First-principles data

1. NbSb31O48 [P1]: r2SCANh cell volume V 1360 Å³, number of formula units Z 1
2. HfZrMoPt [P4mm]: SevenNet-0 (machine-learned potential) unit cell volume 74.92 Å³, number of formula units Z 1
3. tantalum nitride [P6_3/mmc]: SevenNet-l3i5 (machine-learned potential) volume of the conventional unit cell 43.71 Å³, number of formula units Z 2
4. PbCoGeO4 [P2_1]: r2SCAN+U unit cell volume 424.8 Å³, number of atoms in the cell 28, volume per atom 15.17 Å³
5. TiGeO4 [P-42_1m]: rigid-ion Morse (force field) volume of the conventional unit cell 119.1 Å³, number of atoms in the cell 12
6. CuAu-ordered Ga0.5Al0.5N: PBEsol conventional cell volume 43.72 Å³, number of atoms in the cell 4
7. NaLiCdSnTe4 [I-4]: PBEsol unit cell volume 556.4 Å³, number of formula units Z 2
8. Sc5Sn3 [P6_3/mcm]: r2SCAN0 unit cell volume (16 atoms) 371.0 Å³, volume per atom 23.19 Å³
9. BaCa2Bi2 [P-3m1]: PET-OMat-S (machine-learned potential) cell volume V (5 atoms) 208.2 Å³
10. La4CuIn3 [Pmm2]: vdW-DF2 conventional cell volume (Z = 1) 268.9 Å³, volume per atom 33.61 Å³
11. Ru2Nb3C2N3 [Amm2]: PBE volume of the unit cell 212.8 Å³, number of atoms in the cell 20
12. CoAlRuCu [I4/mmm]: r2SCAN volume of the unit cell (16 atoms) 200.3 Å³, volume per atom 12.52 Å³
13. Na4LiMg2AlF12 [R3]: r2SCAN conventional cell volume (hexagonal axes, 60 atoms) 656.4 Å³
14. Na8Tl7Ni8InF48 [P312]: HSE06 unit cell volume (72 atoms) 1024 Å³, volume per atom 14.22 Å³
15. CaLa2O4 [Fd-3m]: MACE-MPA-0+D3(BJ) (machine-learned potential) cell volume V (Z = 8) 1037 Å³
16. NiPd [P6_3/mmc]: PBE unit cell volume (Z = 2) 53.47 Å³
17. Cr2RhTe4 [Fdd2]: r2SCAN cell volume 1347 Å³, number of formula units Z 8, volume per atom 24.05 Å³
18. zinc-blende indium antimonide [F-43m]: PBE cell volume (8 atoms) 292.2 Å³
19. La2SSe2 [P-6m2]: PBE volume of the conventional unit cell 175.5 Å³, number of atoms in the cell 5
20. zinc metaphosphate [C2/c]: PBE cell volume V 433.2 Å³, number of atoms in the cell 36
21. ordered K0.5Na1.5Al2Te3 [C2/m]: r2SCAN volume of the conventional unit cell 883.1 Å³, number of atoms in the cell 28
22. Ta4W3Ru [Pmmm]: r2SCAN unit cell volume (Z = 1) 132.7 Å³
23. K3ClBr2 [P-3m1]: r2SCAN unit-cell volume (6 atoms) 206.3 Å³
24. Ba2Sc2CAs2 [P-6m2]: SevenNet-l3i5 (machine-learned potential) unit cell volume (7 atoms) 188.1 Å³